Formula; Symmetry; Functional; Cell volume V (Z = 2) [Å³]; Volume per atom [Å³]
monoclinic BrC2Li3; Cm; DFT (r2SCAN); 197.8; 16.48